Computed values

- tetragonal AuCa₂Pd in #123: r2SCAN conventional cell volume 90.24 Å³, number of atoms in the cell 4
- rhombohedral AlCo₃Zr₂ in #166: AM05 conventional cell volume (hexagonal axes) 250.1 Å³, number of atoms in the cell 18
- monoclinic Ca₂O₇Rb₁₀ in #5: r2SCAN volume of the conventional unit cell 979.6 Å³, number of formula units Z 2
- tetragonal Co₂GeS₄ in #111: r2SCAN cell volume (7 atoms) 137.9 Å³
- tetragonal MoRu₂Si in #123: r2SCAN cell volume 53.66 Å³, number of atoms in the cell 4
- monoclinic Ga₃SiTiV₁₁ in #8: PBEsol volume of the unit cell (Z = 2) 424.0 Å³, volume per atom 13.25 Å³
- cubic NaO₆Te₂ in #227: r2SCAN unit cell volume (Z = 8) 1112 Å³
- orthorhombic Cs₂GaSb₂ in #62: r2SCAN+rVV10 unit cell volume 1672 Å³, number of atoms in the cell 40
- CdCr₂S₄ thiospinel: r2SCAN cell volume V (56 atoms) 1088 Å³
- monoclinic Ag₂BGaS₂Se₂ in #5: PET-OMAD-S (machine-learned potential) cell volume (16 atoms) 315.9 Å³
- rhombohedral GaP in #166: PBE unit cell volume (hexagonal axes) 257.7 Å³, number of atoms in the cell 12
- orthorhombic CrMgRu₂Zn in #59: PET-OMat-S (machine-learned potential) volume of the conventional unit cell (20 atoms) 288.8 Å³
- tetragonal Co₄MgZn₃ in #123: r2SCAN volume of the unit cell 100.5 Å³, number of formula units Z 1
- monoclinic ClInSb₂Se₄ in #12: PBEsol unit cell volume (16 atoms) 408.4 Å³
- tetragonal AuClFrI₂ in #139: PBEsol unit cell volume 745.2 Å³, number of formula units Z 4
- tetragonal BaFGaO₄Sr₂ in #140: r2SCAN unit-cell volume 544.3 Å³, number of atoms in the cell 36